When conduction electrons in Ca2CrN3 (P-1) is calculated with HSE06 + spin-orbit coupling, the absolute Seebeck coefficient S(T = 300 K) at doping level N = 1e+18 cm⁻³ is -588 uV/K, the absolute Seebeck coefficient S(T = 300 K) at doping level N = 1e+19 cm⁻³ is -391 uV/K, the absolute Seebeck coefficient S(T = 300 K) at doping level N = 1e+20 cm⁻³ is -205 uV/K and the absolute Seebeck coefficient S(T = 300 K) at doping level N = 1e+21 cm⁻³ is -75 uV/K.